{"compound": "Li2PbCdBr6", "space_group": "R3", "method": "r2SCAN+rVV10", "energy above hull (E_hull) [meV atom⁻¹]": 37, "E_coh per atom [eV/atom]": 2.94, "density ρ [g/cm3]": 4.95, "spin-orbit-corrected formation energy per atom [eV/atom]": -1.257}
{"compound": "triclinic Mn3TiSb2P6O24", "space_group": "P1, no. 1", "method": "r2SCAN+U", "energy above hull (E_hull) [meV atom⁻¹]": 68, "density ρ [g/cm3]": 3.65, "spin-orbit-corrected formation energy per atom [eV/atom]": -2.335}
{"compound": "RbCaCrCl6", "space_group": "P-31c", "method": "r2SCAN+U+rVV10", "energy above hull (E_hull) [meV atom⁻¹]": 45, "density ρ [g/cm3]": 2.41}
{"compound": "orthorhombic PdCuF4", "space_group": "Pnc2, no. 30", "method": "r2SCAN+U", "energy above hull (E_hull) [meV atom⁻¹]": 45, "density ρ [g/cm3]": 5.45}